DFT results

A15 Ta3Au in Pm-3n / r2SCAN / ρ: 17.4 g/cm³
Fe<sub>4</sub>Mn in Fmmm / r2SCAN / ρ: 7.64 g/cm³ / energy above the lowest-energy combination of other phases: 86 meV per atom / energy of cohesion: 4.29 eV per atom / DOS at E<sub>F</sub>: 0.78 per eV per atom
HfSe2I2 in C2/m / HSE06+D3 / ρ: 5.954 g/cm³ / mean nearest-neighbour (NN) spacing: 2.635 Å / lattice parameter a: 7.248 Å / unit cell dimension b: 12.66 Å / length of lattice vector c: 7.662 Å / lattice parameter β (conventional cell): 110.5 °
MoNbZrS<sub>5</sub> in P1 / r2SCAN+rVV10 / ρ: 4.86 g/cm³ / energy above the lowest-energy combination of other phases: 12 meV per atom / DOS at E<sub>F</sub>: 0.05 per eV per atom
TlTi<sub>3</sub> in I4/mmm / r2SCAN / ρ: 7.85 g/cm³ / energy above the lowest-energy combination of other phases: 13 meV per atom / energy of cohesion: 4.09 eV per atom / DOS at E<sub>F</sub>: 0.56 per eV per atom
P<sub>2</sub>S<sub>3</sub> in C2/m / r2SCAN+rVV10 / ρ: 2.60 g/cm³ / energy above the lowest-energy combination of other phases: 179 meV per atom / energy of cohesion: 3.29 eV per atom
GaAlP<sub>2</sub>O<sub>8</sub> in P3<sub>2</sub>21 / r2SCAN / ρ: 3.09 g/cm³ / energy above the lowest-energy combination of other phases: 1 meV per atom / energy of cohesion: 5.56 eV per atom
CuAg3 in P-6m2 / r2SCAN / ρ: 10.05 g/cm³ / mean nearest-neighbour (NN) spacing: 2.731 Å / lattice parameter a: 2.847 Å / length of lattice vector c: 9.113 Å / average Cu-site bond length (12 nearest neighbors): 2.769 Å
CSi<sub>3</sub> in P-4m2 / r2SCAN / ρ: 2.722 g/cm³ / mean nearest-neighbour (NN) spacing: 2.061 Å / lattice parameter a: 3.427 Å / length of lattice vector c: 4.999 Å / average C-site bond length (4 nearest neighbors): 1.992 Å
CoS in P6<sub>3</sub>mc / r2SCAN / ρ: 4.22 g/cm³ / energy above the lowest-energy combination of other phases: 23 meV per atom / energy of cohesion: 4.33 eV per atom [experiment: CoS (P63/mmc): cohesive energy 4.1 eV per atom; CoS (phase not stated): density 5.45 g/cm³ (described as amorphous powder)]
Hf–Ta–Al–Zr–O glass (23.6 at.% Hf, 4 at.% Ta, 3.3 at.% Al, 2.3 at.% Zr and 66.8 at.% O) / r2SCAN+rVV10 (remark: a learned potential made the glass) / mass density: 8.544 g/cm³ / modulus of elasticity in tension: 142.249 GPa / mean number of nearest neighbours around a cation: 6.240 / mean bond length: 2.072 Å / energy of formation from the elements: -3.583 eV per atom
Co<sub>2</sub>MnO<sub>6</sub>H in Cm / r2SCAN / ρ: 5.37 g/cm³ / energy above the lowest-energy combination of other phases: 18 meV per atom / energy of cohesion: 4.62 eV per atom